First-principles data

## GdZn3N3 (P63/mmc)
r2SCAN results
mean Bader basin volume (Gd): 14.0 Å³
mean Bader basin volume (Zn): 11.2 Å³
mean Bader basin volume (N): 13.4 Å³

## tetragonal Rb2CuCl7 (I4/mmm, No. 139)
r2SCAN+rVV10 results
mean Bader basin volume (Rb): 29.9 Å³
mean Bader basin volume (Cu): 10.0 Å³
mean Bader basin volume (Cl): 28.7 Å³

## triclinic C14H15ClO2S (P-1, No. 2)
r2SCAN+rVV10 results
mean Bader basin volume (C): 9.3 Å³
mean Bader basin volume (H): 6.5 Å³
mean Bader basin volume (O): 16.2 Å³
mean Bader basin volume (S): 15.8 Å³
mean Bader basin volume (Cl): 29.6 Å³

## monoclinic Fe2P5O16 (P2/c, No. 13)
r2SCAN+U results
mean Bader basin volume (Fe): 7.2 Å³
mean Bader basin volume (P): 2.8 Å³
mean Bader basin volume (O): 16.1 Å³

## tetragonal Ni4PdPt3 (P4/mmm, No. 123)
r2SCAN results
mean Bader basin volume (Ni): 10.0 Å³
mean Bader basin volume (Pd): 15.1 Å³
mean Bader basin volume (Pt): 16.6 Å³

## tetragonal Pd5AgP (P4/mmm, No. 123)
r2SCAN results
mean Bader basin volume (Pd): 15.9 Å³
mean Bader basin volume (Ag): 15.4 Å³
mean Bader basin volume (P): 12.0 Å³

## monoclinic La4AsPS2 (P2/m, No. 10)
r2SCAN+rVV10 results
mean Bader basin volume (La): 22.6 Å³
mean Bader basin volume (As): 33.6 Å³
mean Bader basin volume (P): 32.0 Å³
mean Bader basin volume (S): 29.5 Å³

## orthorhombic TaNb14Pd (Cmmm, No. 65)
r2SCAN results
mean Bader basin volume (Ta): 18.7 Å³
mean Bader basin volume (Nb): 17.5 Å³
mean Bader basin volume (Pd): 20.5 Å³

## MgGa4 (Imma)
r2SCAN results
mean Bader basin volume (Mg): 6.3 Å³
mean Bader basin volume (Ga): 20.9 Å³

## orthorhombic LaScGe2 (Pnma, No. 62)
r2SCAN results
mean Bader basin volume (La): 24.0 Å³
mean Bader basin volume (Sc): 13.8 Å³
mean Bader basin volume (Ge): 27.9 Å³

## triclinic C8H21Cl2NOPdS2 (P-1, No. 2)
r2SCAN+rVV10 results
mean Bader basin volume (Cl): 33.4 Å³

## monoclinic Ca2Au2ZnIn3 (Cm, No. 8)
r2SCAN results
mean Bader basin volume (Ca): 14.5 Å³
mean Bader basin volume (Au): 28.3 Å³
mean Bader basin volume (Zn): 18.4 Å³
mean Bader basin volume (In): 25.5 Å³

## tetragonal Cs3Tl2I2Br5 (I4/mmm, No. 139)
r2SCAN+rVV10 results
mean Bader basin volume (Cs): 41.6 Å³
mean Bader basin volume (Tl): 23.1 Å³
mean Bader basin volume (I): 60.0 Å³
mean Bader basin volume (Br): 38.8 Å³

## monoclinic AuRhS2 (P2/c, No. 13)
r2SCAN results
mean Bader basin volume (Au): 24.2 Å³
mean Bader basin volume (Rh): 13.9 Å³
mean Bader basin volume (S): 18.0 Å³

## orthorhombic Na2YbCdSb2 (Pmc21, No. 26)
r2SCAN+rVV10 results
mean Bader basin volume (Na): 10.6 Å³
mean Bader basin volume (Yb): 19.1 Å³
mean Bader basin volume (Cd): 25.0 Å³
mean Bader basin volume (Sb): 48.3 Å³

## orthorhombic RePOCl8 (Pnma, No. 62)
r2SCAN+rVV10 results
mean Bader basin volume (Re): 12.2 Å³
mean Bader basin volume (P): 4.9 Å³
mean Bader basin volume (O): 15.6 Å³
mean Bader basin volume (Cl): 29.7 Å³

## orthorhombic Ba4IrGa3 (Pmm2, No. 25)
r2SCAN results
mean Bader basin volume (Ba): 32.6 Å³
mean Bader basin volume (Ir): 37.7 Å³
mean Bader basin volume (Ga): 33.1 Å³

## Ni8SiAs2 (C2/m)
r2SCAN results
mean Bader basin volume (Ni): 10.9 Å³
mean Bader basin volume (Si): 10.4 Å³
mean Bader basin volume (As): 14.1 Å³

## trigonal Ti8C3N3S2 (P-3m1, No. 164)
r2SCAN results
mean Bader basin volume (Ti): 8.2 Å³
mean Bader basin volume (C): 12.8 Å³
mean Bader basin volume (N): 11.8 Å³
mean Bader basin volume (S): 18.2 Å³

## tetragonal CoNi6Al (P4/mmm, No. 123)
r2SCAN results
mean Bader basin volume (Co): 10.3 Å³
mean Bader basin volume (Ni): 11.9 Å³
mean Bader basin volume (Al): 5.0 Å³

## monoclinic Tl2CeU2S6 (C2/m, No. 12)
r2SCAN+rVV10 results
mean Bader basin volume (Tl): 32.3 Å³
mean Bader basin volume (Ce): 20.4 Å³
mean Bader basin volume (U): 20.6 Å³
mean Bader basin volume (S): 31.4 Å³

## La8Ru2Ir3 (C2/m)
r2SCAN results
mean Bader basin volume (La): 29.2 Å³
mean Bader basin volume (Ru): 34.0 Å³
mean Bader basin volume (Ir): 33.1 Å³

## Yb2FeAl3 (R-3m)
r2SCAN results
mean Bader basin volume (Yb): 16.8 Å³
mean Bader basin volume (Fe): 21.3 Å³
mean Bader basin volume (Al): 19.8 Å³

## orthorhombic SrMgCuZn2 (Imm2, No. 44)
r2SCAN results
mean Bader basin volume (Sr): 19.7 Å³
mean Bader basin volume (Mg): 8.3 Å³
mean Bader basin volume (Cu): 25.6 Å³
mean Bader basin volume (Zn): 25.5 Å³

## monoclinic BaNi(SO4)2 (C2/m, No. 12)
r2SCAN+U results
mean Bader basin volume (Ba): 24.9 Å³
mean Bader basin volume (Ni): 8.7 Å³
mean Bader basin volume (S): 3.5 Å³
mean Bader basin volume (O): 15.1 Å³

## cubic Co3Ge (Fm-3m, No. 225)
r2SCAN results
mean Bader basin volume (Co): 10.8 Å³
mean Bader basin volume (Ge): 12.9 Å³

## orthorhombic PdSe2 (Pnnm, No. 58)
r2SCAN results
mean Bader basin volume (Pd): 17.3 Å³
mean Bader basin volume (Se): 22.6 Å³

## Hf3Zn2 (P4/mmm)
r2SCAN results
mean Bader basin volume (Hf): 18.5 Å³
mean Bader basin volume (Zn): 18.9 Å³

## Ti3MoIr2 (Cmmm)
r2SCAN results
mean Bader basin volume (Ti): 9.2 Å³
mean Bader basin volume (Mo): 18.4 Å³
mean Bader basin volume (Ir): 21.9 Å³

## triclinic VAu3Al (P-1, No. 2)
r2SCAN results
mean Bader basin volume (V): 11.3 Å³
mean Bader basin volume (Au): 21.3 Å³
mean Bader basin volume (Al): 6.2 Å³

## antiperovskite Tb3AlC
r2SCAN results
mean Bader basin volume (Tb): 19.5 Å³
mean Bader basin volume (Al): 41.9 Å³
mean Bader basin volume (C): 17.6 Å³

## Ga5Sn (Immm)
r2SCAN results
mean Bader basin volume (Ga): 19.1 Å³
mean Bader basin volume (Sn): 24.8 Å³